Compound  Symmetry  System  lab value  Method  Remark  Result
Nb4CN  Cmmm  -  -  hybrid DFT (HSE06)  -  theoretical energy band gap 0.00 eV
La2CuMnSe5  Cmc21  -  -  DFT (r2SCAN)  -  electric field gradient Vzz at Cu 2.24 ×10²¹ V/m²; asymmetry parameter of the electric field gradient at Cu 0.00; magnitude of e²qQ/h at the Cu site 11.9 MHz; frequency of the uppermost Cu NQR line 5.95 MHz; electric field gradient Vzz at Mn -2.01 ×10²¹ V/m²; asymmetry parameter of the electric field gradient at Mn 0.44
interface of Ge with Si0.25Ge0.71875Sn0.03125 on Si(001)  -  -  -  HSE06 with spin–orbit coupling  -  conduction band lineup (Si0.25Ge0.71875Sn0.03125 measured from Ge) -0.138 eV; valence band lineup (Ge measured from Si0.25Ge0.71875Sn0.03125) 0.180 eV; theoretical Eg(Ge) 0.455 eV; theoretical Eg(Si0.25Ge0.71875Sn0.03125) 0.497 eV
PdBiSb  P213  -  -  DFT (r2SCAN)  -  ⟨q_Bader⟩(Pd) -0.53 e; ⟨q_Bader⟩(Bi) 0.35 e; ⟨q_Bader⟩(Sb) 0.18 e
CaZrO3  R-3  -  CaZrO3 (perovskite type, Pnma): density 4.621 g/cm³ (X-ray cell volume)  DFT (r2SCAN)  -  lattice parameter a 5.580 Å; unit-cell edge length c 15.20 Å; density 4.359 g/cc; mean nearest-neighbour (NN) spacing 2.102 Å
Sc5Sn2Ge2  Cmce  -  -  DFT (r2SCAN)  -  ⟨q_Bader⟩(Sc) 1.49 e; ⟨q_Bader⟩(Sn) -1.76 e; ⟨q_Bader⟩(Ge) -1.96 e
AgCuHgSiS4  I-4  -  -  r²SCAN with spin–orbit coupling  The undoped crystal's own electrons and holes change the coefficient by 10 μV/K or more up to 10¹⁸ per cm³ at 600 K and up to 10¹⁹ at 900 K, and the second set's often at heavier doping and lower temperature too. Those values, of which some even have their sign reversed, hang on the gap, and on giving electrons and holes the same relaxation time. r2SCAN usually makes a gap too narrow. HSE06 gives these bands a gap of 1.45 eV  intrinsic Seebeck coefficient along the a axis at 600 K -376 μV/K; intrinsic Seebeck coefficient along the a axis at 900 K -272 μV/K; intrinsic Seebeck coefficient along the c axis at 600 K -360 μV/K; intrinsic Seebeck coefficient along the c axis at 900 K -227 μV/K
anhydrite (CaSO4)  Cmcm  -  -  DFT (r2SCAN)  -  conduction band edge slope dE_c/dT at 300 K with fixed lattice parameters -0.63 meV/K; fixed-lattice zero-point renormalisation of the conduction band edge -316 meV; CBM renormalization at 300 K without thermal expansion -425 meV
Ba4Bi3CuO12  Im-3m  -  -  DFT (r2SCAN)  -  enthalpy of formation -1.89 eV atom⁻¹
La6Ti3S14 (10-10)  P3  S termination above S, La, TiS and S, from the bulk band edges  -  hybrid DFT (HSE06)  -  E_vac − E_CBM 3.64 eV
La6N5F  C2/m  -  -  DFT (r2SCAN)  -  single-crystal elastic constant C44 66.4 GPa; single-crystal elastic constant C55 67.5 GPa; single-crystal elastic constant C66 61.6 GPa; single-crystal elastic constant C15 -7.2 GPa; single-crystal elastic constant C25 8.0 GPa; single-crystal elastic constant C35 0.5 GPa
Cu2CoF6  Cc  -  -  r²SCAN+U shifted to the HSE06 gap  -  long-wavelength index of refraction 1.62; ε∞ 2.64; RI at 589 nm 1.66; Δn(λ → ∞) 0.137; birefringence value (Δn) at λ = 589 nm 0.163; Abbe's number 18